Formula, Symmetry, Method, Result
MoTaC2, P-3m1, PET-OMat-S (machine-learned potential), volume of the unit cell (4 atoms) 44.49 Å³
In7P6Sb, R3m, PET-OMAD-S (machine-learned potential), "unit cell volume (hexagonal axes, Z = 3) 1116 Å³; volume per atom 26.56 Å³"
orthorhombic NaH2PO4·2H2O, #19, r2SCAN meta-GGA, volume of the conventional unit cell (56 atoms) 529.2 Å³
rhombohedral AgAl4, #166, MACE-MPA-0 (machine-learned potential), "unit cell volume (hexagonal axes, 15 atoms) 250.0 Å³"
orthorhombic CaGa, #63, r2SCAN meta-GGA, volume of the conventional unit cell (Z = 4) 205.8 Å³; volume per atom 25.73 Å³
Ti7Sn4, R-3m, r2SCAN meta-GGA, unit cell volume (hexagonal axes) 633.9 Å³; number of formula units Z 3
tetragonal WOs5Al7, #107, r2SCAN meta-GGA, volume of the conventional unit cell (Z = 2) 360.6 Å³; volume per atom 13.87 Å³
orthorhombic Cu3AsSe4, #31, r2SCAN meta-GGA, volume of the conventional unit cell (16 atoms) 341.4 Å³